With r²SCAN, we obtain for AgInF6 (R-3) a distance to the next valence band of its spin of 0.00 eV.
With r²SCAN, we obtain for FeCo3Pt4 (Pmma) an electrons per atom (filled shells, Fe 3d) of 6.5, a band centre from the Fermi level (filled shells, Fe 3d) of -3.64 eV, an electrons per atom (filled shells, Co 3d) of 7.6, a band centre from the Fermi level (filled shells, Co 3d) of -2.77 eV, an electrons per atom (filled shells, Pt 5d) of 9.0 and a band centre from the Fermi level (filled shells, Pt 5d) of -3.79 eV.
Calculations on Mn3Pt deposited on a-ZrO2 with r2SCAN with HSE06 band edges (remark: a learned potential made the glass; doubtful) yield a hole barrier of 3.493 eV.
With GGA-PBEsol, we obtain for YLuTa2O8 (C2) a lowest optical phonon at the zone centre (negative if imaginary) of 107.5 cm⁻¹, a mean electronic relative permittivity of 4.760 and a long-wavelength refractive index (mean over directions) of 2.182.
Calculations on SrNp2F11 (Ibam) with r²SCAN yield a volume of 18.0 Å³/atom.
Calculations on TmPt2Sn (P63/mmc) with r²SCAN yield a plasma energy of 4.9 eV, a root mean square Fermi speed of 0.66 ×10⁶ m/s, a states of both spins at Fermi level of 0.41 per eV per atom, an electron phonon coupling lambda of 0.32, a transport electron phonon coupling of 0.33 and a phonon energy below which half of the transport coupling lies of 11 meV.
Calculations on HfZrW4 (F-43m) with r²SCAN yield a volume of 18.4 Å³/atom.
Calculations on the (100) surface of rutile GeO2 (P42/mnm) (slab: large) with the study of adsorption in HSE06 (starting from r2SCAN's structures) yield an adsorption energy of OH by HSE06 of 2.09 eV.